We ran r2SCAN+rVV10 on W2Mo2Te5Se3 (Pm) and found that its conventional cell volume is 287.5 Å³ and its number of formula units Z is 1.
When MnFePt (P3m1) is calculated with PBE (remark: not the ground state), the conventional cell volume (3 atoms) is 42.51 Å³ and the volume per atom is 14.17 Å³.
We ran GFN1-xTB (tight binding) on Ag$_{2}$HgI$_{4}$ (P-42m, no. 111) and found that its conventional cell volume (Z = 1) is 269.1 Å³ and its volume per atom is 38.44 Å³.
When CuAuInSn$_{2}$ (P3m1, no. 156) is calculated with LDA, the conventional cell volume (Z = 1) is 106.4 Å³.
When Ti3ZrO8 (Cmmm) is calculated with PBEsol, the conventional cell volume (24 atoms) is 229.4 Å³ and the volume per atom is 9.557 Å³.
We ran TPSS on SrZrO$_{3}$ (R-3c, no. 167) and found that its conventional cell volume (hexagonal axes, Z = 6) is 423.1 Å³.
We ran optB86b-vdW on MnNi2Si (Fm-3m) and found that its conventional cell volume is 181.0 Å³ and its number of formula units Z is 4.
We ran LDA on MnFeCo$_{4}$Ga$_{2}$ (P4/mmm, no. 123) and found that its conventional cell volume is 86.51 Å³ and its number of atoms in the cell is 8.